compound	space group	method	result
monoclinic Nb3 O20 Ta5	#12	r2SCAN	unit cell volume 1580 Å³; number of atoms in the cell 112
CuO	P42/mmc	SG4	unit cell volume (4 atoms) 42.93 Å³; volume per atom 10.73 Å³
trigonal Cr2 Mo4 Nb3	#164	r2SCAN	cell volume V 138.6 Å³; number of atoms in the cell 9
rhombohedral N6 Y8 Zr1	#148	r2SCAN	cell volume V (hexagonal axes, 45 atoms) 805.5 Å³